DFT results

Task: estimate the PBE+U result for Rb<sub>2</sub>ZnV<sub>2</sub>O<sub>7</sub> (Cc, No. 9).
Answer: total magnetic moment 0.00 μB/formula unit